Computed values

Compound, Space group, Functional, Formation energy from the elements [eV per atom]
LiPt3O4, Pm-3n, DFT-PBE, -0.8
MgGa2S4, P-3m1, r2SCAN+rVV10, -1.1
NaPCO, R3m, DFT-r2SCAN, -0.6
SnAuCu, I4/mmm, DFT-r2SCAN, -0.1
La2RbAsS2, P-3m1, r2SCAN+rVV10, -2.1
KBaBiTe, P21/m, r2SCAN+rVV10, -1.2
CaSiN2, P212121, DFT-PBEsol, -1.4
ScSrF5, C2/c, r2SCAN+rVV10, -4.2
MnBaK2S4, I-42m, DFT-PBE, -1.1
PdLi7, P-6m2, DFT-r2SCAN, -0.1
CuIrGe2, Pnnm, DFT-PBEsol, -0.2
W5Os3B2C5, R3m, DFT-r2SCAN, -0.1